Simulation summary

Task: estimate the r²SCAN+rVV10 result for La$_{2}$BiTe in I4$_{1}$/amd, #141.
Answer: unit cell volume (16 atoms) 560.6 Å³